Simulation summary

La3Rh8Pd (R-3m) | r²SCAN (remark: metallic, and in good metals electrons carry most of the heat) | ratio of bulk to shear moduli (K/G) 3.64 | compressional wave velocity 4.50 km s⁻¹ | transverse elastic wave velocity v$_{t}$ 2.02 km s⁻¹ | average sound velocity 2.28 km s⁻¹ | Debye temperature T$_{D}$ 257 K | theoretical minimum κ$_{L}$ 0.69 W/(m·K)
Mg2Pd2Au3 (C2/m) | r²SCAN (remark: metallic, and in good metals electrons carry most of the heat) | ratio of bulk to shear moduli (K/G) 3.37 | compressional wave velocity 3.81 km s⁻¹ | transverse elastic wave velocity v$_{t}$ 1.76 km s⁻¹ | average sound velocity 1.98 km s⁻¹ | Debye temperature T$_{D}$ 231 K | theoretical minimum κ$_{L}$ 0.63 W/(m·K)
double perovskite Sr$_{2}$LuIrO$_{6}$ | r²SCAN | ratio of bulk to shear moduli (K/G) 2.40 | compressional wave velocity 5.58 km s⁻¹ | transverse elastic wave velocity v$_{t}$ 2.89 km s⁻¹ | average sound velocity 3.23 km s⁻¹ | Debye temperature T$_{D}$ 405 K | theoretical minimum κ$_{L}$ 1.1 W/(m·K)
Ba2PtF6 (Cmce) | r²SCAN | ratio of bulk to shear moduli (K/G) 4.96 | compressional wave velocity 3.63 km s⁻¹ | transverse elastic wave velocity v$_{t}$ 1.45 km s⁻¹ | average sound velocity 1.64 km s⁻¹ | Debye temperature T$_{D}$ 185 K | theoretical minimum κ$_{L}$ 0.52 W/(m·K)
Ba$_{2}$ErCl$_{7}$ (P2$_{1}$/c, No. 14) | r2SCAN+rVV10 | ratio of bulk to shear moduli (K/G) 2.26 | compressional wave velocity 3.76 km s⁻¹ | transverse elastic wave velocity v$_{t}$ 1.98 km s⁻¹ | average sound velocity 2.21 km s⁻¹ | Debye temperature T$_{D}$ 219 K | theoretical minimum κ$_{L}$ 0.47 W/(m·K)
Mg$_{3}$Au$_{4}$Al$_{7}$ (C2/m, No. 12) | r²SCAN (remark: metallic, and in good metals electrons carry most of the heat) | ratio of bulk to shear moduli (K/G) 2.74 | compressional wave velocity 4.51 km s⁻¹ | transverse elastic wave velocity v$_{t}$ 2.23 km s⁻¹ | average sound velocity 2.51 km s⁻¹ | Debye temperature T$_{D}$ 286 K | theoretical minimum κ$_{L}$ 0.73 W/(m·K)
CaTiO$_{3}$ (Imma, No. 74) | r²SCAN | ratio of bulk to shear moduli (K/G) 1.84 | compressional wave velocity 9.07 km s⁻¹ | transverse elastic wave velocity v$_{t}$ 5.09 km s⁻¹ | average sound velocity 5.67 km s⁻¹ | Debye temperature T$_{D}$ 754 K | theoretical minimum κ$_{L}$ 2.1 W/(m·K); vs expt.: CaTiO3 (Pnma): Debye temperature 750 K (calorimetric, from low-temperature heat capacity); CaTiO3 (perovskite, Pnma): longitudinal speed of sound 8.84 km/s (isotropic aggregate), transverse speed of sound 5.07 km/s (isotropic aggregate)
Rb2MnBr4 (I4/mmm) | r2SCAN+U+rVV10 | ratio of bulk to shear moduli (K/G) 2.46 | compressional wave velocity 2.91 km s⁻¹ | transverse elastic wave velocity v$_{t}$ 1.49 km s⁻¹ | average sound velocity 1.67 km s⁻¹ | Debye temperature T$_{D}$ 154 K | theoretical minimum κ$_{L}$ 0.31 W/(m·K)
C18H26Lu2N2O20 (P-1) | r2SCAN+rVV10 | ratio of bulk to shear moduli (K/G) 2.07 | compressional wave velocity 3.50 km s⁻¹ | transverse elastic wave velocity v$_{t}$ 1.90 km s⁻¹ | average sound velocity 2.12 km s⁻¹ | Debye temperature T$_{D}$ 297 K | theoretical minimum κ$_{L}$ 0.90 W/(m·K)
LaY$_{2}$MgN (P4/mmm, No. 123) | r²SCAN (remark: metallic, and in good metals electrons carry most of the heat) | ratio of bulk to shear moduli (K/G) 1.51 | compressional wave velocity 5.20 km s⁻¹ | transverse elastic wave velocity v$_{t}$ 3.08 km s⁻¹ | average sound velocity 3.41 km s⁻¹ | Debye temperature T$_{D}$ 348 K | theoretical minimum κ$_{L}$ 0.74 W/(m·K)
AgNb$_{2}$PS$_{10}$ (C2/c, No. 15) | r2SCAN+rVV10 | ratio of bulk to shear moduli (K/G) 2.11 | compressional wave velocity 3.45 km s⁻¹ | transverse elastic wave velocity v$_{t}$ 1.86 km s⁻¹ | average sound velocity 2.08 km s⁻¹ | Debye temperature T$_{D}$ 222 K | theoretical minimum κ$_{L}$ 0.52 W/(m·K)
BiMg$_{2}$MnO$_{6}$ (R3, No. 146) | r2SCAN+U | ratio of bulk to shear moduli (K/G) 1.89 | compressional wave velocity 6.51 km s⁻¹ | transverse elastic wave velocity v$_{t}$ 3.63 km s⁻¹ | average sound velocity 4.04 km s⁻¹ | Debye temperature T$_{D}$ 540 K | theoretical minimum κ$_{L}$ 1.5 W/(m·K)
MnRh$_{4}$Zn$_{5}$ (C2/m, No. 12) | r²SCAN (remark: metallic, and in good metals electrons carry most of the heat) | ratio of bulk to shear moduli (K/G) 2.61 | compressional wave velocity 5.13 km s⁻¹ | transverse elastic wave velocity v$_{t}$ 2.59 km s⁻¹ | average sound velocity 2.90 km s⁻¹ | Debye temperature T$_{D}$ 363 K | theoretical minimum κ$_{L}$ 1.0 W/(m·K)
RhPt$_{7}$Cu$_{4}$ (P$\bar{3}$m1, No. 164) | r²SCAN (remark: metallic, and in good metals electrons carry most of the heat) | ratio of bulk to shear moduli (K/G) 2.86 | compressional wave velocity 4.49 km s⁻¹ | transverse elastic wave velocity v$_{t}$ 2.19 km s⁻¹ | average sound velocity 2.46 km s⁻¹ | Debye temperature T$_{D}$ 304 K | theoretical minimum κ$_{L}$ 0.85 W/(m·K)
Cr$_{3}$Ni$_{12}$Al (P4/mmm, No. 123) | r²SCAN (remark: metallic, and in good metals electrons carry most of the heat) | ratio of bulk to shear moduli (K/G) 2.00 | compressional wave velocity 6.23 km s⁻¹ | transverse elastic wave velocity v$_{t}$ 3.41 km s⁻¹ | average sound velocity 3.80 km s⁻¹ | Debye temperature T$_{D}$ 510 K | theoretical minimum κ$_{L}$ 1.5 W/(m·K)
C7H2AgI3O2 (P21/c) | r2SCAN+rVV10 | ratio of bulk to shear moduli (K/G) 1.87 | compressional wave velocity 2.64 km s⁻¹ | transverse elastic wave velocity v$_{t}$ 1.48 km s⁻¹ | average sound velocity 1.64 km s⁻¹ | Debye temperature T$_{D}$ 189 K | theoretical minimum κ$_{L}$ 0.47 W/(m·K)